DFT results

| Compound | Symmetry | System | Functional | Energy gap at the PBEsol+U+V level [eV] |
|---|---|---|---|---|
| La2Tc3O9 | P-3c1 | element: Tc | PBEsol+U+V (U and V by linear response) | 2.71 |